Within r2SCAN shifted to the HSE06 gap, CsWSbO6 (Ima2) is found to have a refractive index at 589 nm (along a) of 2.03, a refractive index at 589 nm (along b) of 2.07 and a refractive index at 589 nm (along c) of 2.03.